Computed values

Task: estimate the r2SCAN, harmonic, at constant volume result for tetragonal Mg2SeS in #115.
Answer: harmonic heat capacity at 298 K by r2SCAN 89.6 J/(mol K)

Task: estimate the r2SCAN, harmonic, at constant volume result for tetragonal Ba8Zr3Sb4O24 in #139.
Answer: harmonic heat capacity at 298 K by r2SCAN 788 J/(mol K)

Q: What does r2SCAN, harmonic, at constant volume give for monoclinic zinc aluminum sulfide (ZnAl2S4) in #4?
A: The harmonic heat capacity at 298 K by r2SCAN is 149.8 J/(mol K).

Task: estimate the r2SCAN+rVV10, harmonic, at constant volume result for monoclinic Sr3Zn2Bi4 in #12.
Answer: harmonic heat capacity at 298 K by r2SCAN 220.5 J/(mol K)

Task: estimate the r2SCAN, harmonic, at constant volume result for monoclinic Ca2HfTiO6 in #14.
Answer: harmonic heat capacity at 298 K by r2SCAN 197 J/(mol K)

Q: What does r2SCAN, harmonic, at constant volume give for Rb2Mg2S3 in C2/m?
A: The harmonic heat capacity at 298 K by r2SCAN is 160.3 J/(mol K).

Q: What does r2SCAN, harmonic, at constant volume give for tetragonal Ni3BeZn2 in #123?
A: The harmonic heat capacity at 298 K by r2SCAN is 132.0 J/(mol K).

Q: What does r2SCAN, harmonic, at constant volume give for Cd4OF6 in P42/nmc?
A: The harmonic heat capacity at 298 K by r2SCAN is 243 J/(mol K).